Computed values

With r2SCAN+rVV10, we obtain for PaYS$_{4}$ (C2/m) a one-dimensional rms displacement of Y atoms at 0 K of 0.045 Å, a one-dimensional rms displacement of Pa atoms at 0 K of 0.033 Å and a one-dimensional rms displacement of S atoms at 0 K of 0.053 Å.